AlCd₃ScO₆ (#160)
functional: r2SCAN meta-GGA
harmonic mean of the directional hole effective masses: 3.602 mₑ

PtSn₂Se₄S₂ (#12)
functional: r2SCAN+D3(BJ)
harmonic mean of the directional hole effective masses: 0.617 mₑ
formation energy referenced to the C2/m phases of Sn₂PtS₆ and Sn₂PtSe₆: 25.73 meV per atom

CdHgMgTe₃ (#156)
functional: GLLB-SC
harmonic mean of the directional hole effective masses: 0.195 mₑ

Cd₆S₅Se (#25)
functional: DFT (PBEsol)
harmonic mean of the directional hole effective masses: 0.288 mₑ
G_VRH: 17.26 GPa
VRH Young's modulus: 47.22 GPa
νH: 0.368
longitudinal sound velocity vl (polycrystalline): 4.062 km/s

C₅H₈N₄O₄ (#9)
functional: r2SCAN+D3(BJ)
harmonic mean of the directional hole effective masses: 3.441 mₑ

OF₂ (#62), at 2 GPa
functional: DFT-LDA
harmonic mean of the directional hole effective masses: 3.777 mₑ

Rb₂SCl₄ (#139)
functional: AM05
remark: doubtful
harmonic mean of the directional hole effective masses: 9.181 mₑ

Mg2GeO4 (Imma)
functional: DFT (PBEsol)
remark: doubtful
harmonic mean of the directional hole effective masses: 3.081 mₑ

CO₂ (#167), at 1 GPa
functional: DFT-LDA
harmonic mean of the directional hole effective masses: 4.441 mₑ

MoPb₃O₆ (#12)
functional: MS2
harmonic mean of the directional hole effective masses: 0.542 mₑ
50th-percentile optical transition energy: 4.029 eV

AlNaSiTe₄ (#82)
functional: vdW-DF-C09
harmonic mean of the directional hole effective masses: 1.001 mₑ
G_VRH: 9.39 GPa
VRH Young's modulus: 23.59 GPa
c11: 36.56 GPa
c12: 7.26 GPa

Mg₂CaS₃ (#164)
functional: SCAN
harmonic mean of the directional hole effective masses: 0.557 mₑ

KCsSe (#131)
functional: r2SCAN meta-GGA
harmonic mean of the directional hole effective masses: 1.980 mₑ
G_VRH: 4.49 GPa
VRH Young's modulus: 12.25 GPa
c11: 22.33 GPa
c12: 12.95 GPa

Sr₂Ba₂P₂O (#139)
functional: r2SCAN meta-GGA
harmonic mean of the directional hole effective masses: 0.358 mₑ

Ga₅InP₂As₄ (#6), -1.2% (001) biaxial strain
functional: r2SCAN meta-GGA
harmonic mean of the directional hole effective masses: 0.169 mₑ
E_strain: 3.548 meV per atom
⟨σ∥⟩ (tension positive): -2.121 GPa

ordered In₀.₂₅Ga₀.₂₅Al₀.₅P₀.₇₅Sb₀.₂₅ (#8)
functional: DFT-LDA
harmonic mean of the directional hole effective masses: 0.199 mₑ